Computed values

Within DFT-PBEsol, tetragonal Mg4Pt5Y in P4/mmm, #123 is found to have a unit cell volume of 165.6 Å³ and a number of atoms in the cell of 10.

IrOBr in Pmmn was studied in r²SCAN+D3(BJ), where its conventional cell volume (Z = 2) equals 108.1 Å³.

orthorhombic BaCl7Na5 in Cmcm, #63 was studied in r²SCAN+rVV10, where its cell volume equals 1233 Å³ and its number of formula units Z equals 4.

zinc blende tin(II) telluride was studied in r²SCAN+rVV10, where its unit-cell volume (8 atoms) equals 361.0 Å³.